Computed values

When TaMo2N5 (Pca21) is calculated with r2SCAN, the unit cell volume is 336.3 Å³ and the number of atoms in the cell is 32.

When KIF3 (P42/mmc) is calculated with PBE, the unit cell volume is 640.4 Å³ and the number of formula units Z is 4.

We ran r2SCAN on Rb2Zn3O4 (C2/c) and found that its unit cell volume is 556.9 Å³, its number of formula units Z is 4 and its volume per atom is 15.47 Å³.

When NbPtS4 (P2/m) is calculated with PBE+D3(BJ), the unit cell volume (6 atoms) is 112.7 Å³.

We ran LDA on SrAu2Al (R-3m) and found that its unit cell volume (hexagonal axes, Z = 3) is 270.8 Å³ and its volume per atom is 22.57 Å³.

When ordered Cs0.2Rb0.8Br (I4/mmm) is calculated with r²SCAN+rVV10, the unit cell volume (20 atoms) is 833.8 Å³.

When MgY4ScOs2 (R-3m) is calculated with PET-OMat-S (machine-learned potential), the unit cell volume (hexagonal axes) is 539.2 Å³ and the number of formula units Z is 3.

When AlBN2 (P-4m2) is calculated with PBE, the unit cell volume (4 atoms) is 32.89 Å³.

We ran HSE06 on Sc3SnP2 (P63/mmc) and found that its unit cell volume (Z = 2) is 247.8 Å³.

When Ta4Ni9Cu3 (Pmm2) is calculated with PBEsol, the unit cell volume is 193.9 Å³ and the number of formula units Z is 1.

When Gd2W4O15 (P21/c) is calculated with r2SCAN, the unit cell volume is 686.3 Å³ and the number of formula units Z is 2.

We ran PET-OMat-S (machine-learned potential) on Ge3Si7C2 (Cm) and found that its unit cell volume is 414.6 Å³, its number of formula units Z is 2 and its volume per atom is 17.28 Å³.